DFT results

| Formula | Theory | Magnetic moment per atom [Bohr magnetons per atom] |
|---|---|---|
| fcc RhH | r2SCAN | 0.4 |